Computed values

r²SCAN+rVV10 with HSE06 band edges predicts that the Se_P defect in orthorhombic silicon diphosphide in Pbam (Wyckoff site 4h, x = 0.04, y = 0.88, z = 0.5, growth conditions giving the lowest defect formation energy) has a formation energy in the +1 charge state with the Fermi level at the valence band maximum of -0.08 eV and a formation energy in the 0 charge state with the Fermi level at the valence band maximum of 1.75 eV.
SevenNet-l3i5 (machine-learned potential) gives Hf4Fe3Zn intermetallic in P4/mmm a volume of 16.2 Å³ per atom.
r2SCAN meta-GGA gives NiNaIO6 in P312 a highest thickness-shear piezoelectric coupling K² of 1.0 %, a highest transverse thin-film piezoelectric coefficient e31,f of 0.35 C m⁻² and a highest figure of merit for piezoelectric energy harvesting of 1.4 GPa.
r²SCAN+rVV10 gives C8H10N4O5 in P-1 a splitting of the top two valence bands of 0.00 eV.
TASK gives the Y_Ca defect in davemaoite (calcium metasilicate) in Pm-3m (doped with 25% yttrium) (remark: doubtful) a total magnetic moment per cell of 0.161 μ_B and a max. atomic spin moment ms of 0.037 μ_B.
r²SCAN+U+rVV10 predicts that CsTi(C2O4)2·5H2O in P21/m has a bulk elastic modulus of 32 GPa.
r²SCAN+rVV10 predicts that C14H11N3O2 in P-1 has an elastic stiffness constant C45 of 0.8 GPa, an elastic stiffness constant C46 of -0.3 GPa and an elastic stiffness constant C56 of 2.5 GPa.
r²SCAN+rVV10 predicts that TlIn5I6 (thallium indium iodide) in C2/m has a formation energy per atom of -0.50 eV per atom.
r2SCAN meta-GGA gives Ru_Ni at the NiGe(001)/Ge(001) interface (1.03×10¹⁴ cm⁻²) (remark: the Fermi level reaches a band edge; an idealized interface; this method failed its lab check) an electron injection barrier at the contact of 0.39 eV and a p-type Schottky barrier height of -0.04 eV.
HSE06 hybrid DFT gives the V_Ga^{0} defect in BaAg2GaGe (barium silver gallium germanide) in P4/nmm (supercell of 30 atoms) a density of states N(E) averaged over approximately EF ± 0.4 eV of 0.478 states/eV per atom.
TM gives the (10-10) surface of HfZrSn in P-62m (6.7 Å film) an electron work function of 3.97 eV.
r2SCAN meta-GGA gives NaCa2ReN4 (sodium calcium rhenium nitride) in Pmn21 a first-neighbor distance r(Re–N) of 1.79 angstrom, a first-neighbor distance r(Ca–N) of 2.26 angstrom and a first-neighbor distance r(Na–N) of 2.30 angstrom.